r²SCAN run on SrYSi₂ in Amm2, no. 38 finished: n(Y 4d) per atom summed over filled states = 2.2, centroid of the occupied Y 4d PDOS (E_F = 0) = -1.82 eV, n(Si 3p) per atom summed over filled states = 3.2, centroid of the occupied Si 3p PDOS (E_F = 0) = -2.74 eV